CsFeUSe3 (space group Cmcm) was studied in r2SCAN+rVV10, where its density of states at the Fermi energy equals 0.35 per eV per atom.